Simulation summary

Task: estimate the DFT-PBEsol result for Nb2Ta2Hf4Si3Ge [C2] (remark: doubtful: it relaxed to a cell whose proportions differ from the given one's by over 8%).
Answer: unit cell volume 419.9 Å³ and number of formula units Z 2

Q: What does DFT-PBE give for In2AlNAs2 [Imm2]?
A: The unit-cell volume (Z = 2) is 262.4 Å³.

Task: estimate the r²SCAN+U result for NiZnGeO4 [P4122].
Answer: cell volume V 284.2 Å³ and number of atoms in the cell 28

Q: What does PET-OMat-S (machine-learned potential) give for CuFeSr2P2 [P-6m2] (remark: not the ground state)?
A: The unit cell volume (Z = 1) is 125.9 Å³.

Task: estimate the DFT-PBEsol result for BeRbBr3 [Cmc21].
Answer: unit-cell volume (20 atoms) 623.5 Å³

Q: What does rVV10 give for patrónite (vanadium tetrasulfide)?
A: The unit-cell volume (Z = 8) is 841.9 Å³.

Task: estimate the DFT-PBEsol result for NiCu3Pd4Mn [Fmm2].
Answer: cell volume V (36 atoms) 464.6 Å³ and volume per atom 12.91 Å³

Task: estimate the DFT-r2SCAN result for NbSnHf2O8 [Cmm2].
Answer: volume of the conventional unit cell (Z = 2) 296.5 Å³

Q: What does revPBE give for fcc gold?
A: The cell volume is 74.43 Å³ and the number of atoms in the cell is 4.

Task: estimate the PET-OMat-S (machine-learned potential) result for In7P2As5 [R3m].
Answer: volume of the unit cell (hexagonal axes, 42 atoms) 1206 Å³

Q: What does DFT-r2SCAN give for gamma-CuTi-type AgZr?
A: The unit-cell volume (4 atoms) is 80.01 Å³ and the volume per atom is 20.00 Å³.

Q: What does PET-OMat-S (machine-learned potential) give for NdCuSi [P4/nmm]?
A: The unit cell volume (Z = 2) is 119.6 Å³ and the volume per atom is 19.93 Å³.

Task: estimate the DFT-r2SCAN result for Ag4TeS5 [I4/m].
Answer: unit cell volume (20 atoms) 388.8 Å³

Task: estimate the r²SCAN+rVV10 result for Hg3ReO6 [P-1].
Answer: unit-cell volume (20 atoms) 351.0 Å³

Task: estimate the SevenNet-0 (machine-learned potential) result for In2AlN2P [I-4m2] (remark: doubtful: it relaxed to a cell whose proportions differ from the given one's by over 8%).
Answer: cell volume 201.9 Å³ and number of formula units Z 2

Q: What does DFT-r2SCAN give for TiScSi2 [Pmn21]?
A: The unit cell volume is 130.7 Å³ and the number of formula units Z is 2.

Task: estimate the WC result for B8 beryllium selenide.
Answer: volume of the unit cell (Z = 2) 58.10 Å³

Task: estimate the DFT (LDA) result for Kr [Fm-3m].
Answer: unit-cell volume (4 atoms) 151.4 Å³ and volume per atom 37.84 Å³

Task: estimate the HISS result for IrBa2O6 [Fm-3m].
Answer: cell volume V 540.7 Å³ and number of formula units Z 4

Task: estimate the DFT-HSE06 result for Al5CoNi4 [P4/mmm].
Answer: volume of the conventional unit cell 116.3 Å³ and number of atoms in the cell 10

Task: estimate the rSCAN result for ReC2 [P63/mmc].
Answer: volume of the unit cell 57.49 Å³, number of formula units Z 2 and volume per atom 9.582 Å³

Task: estimate the DFT-PBE result for strontium yttrium ruthenate (Sr2YRuO6) [R-3].
Answer: cell volume V (hexagonal axes) 420.6 Å³ and number of formula units Z 3

Q: What does PET-MAD-S 1.6 (machine-learned potential) give for Cd2Y [P6/mmm]?
A: The volume of the unit cell is 72.51 Å³ and the number of atoms in the cell is 3.

Task: estimate the r²SCANh result for Sn2ThO6 [C2/m].
Answer: volume of the conventional unit cell (18 atoms) 258.3 Å³